ZrTi2AuN (P4/mmm) by DFT (r2SCAN) -> C_abs/V of a small sphere in water (400–700 nm) 16 μm²/μm³, C_abs/V of a small sphere in water (700–1350 nm) 4.5 μm²/μm³
Ga2 W1 Zr6 (No. 189) by DFT (r2SCAN) -> B0 112 GPa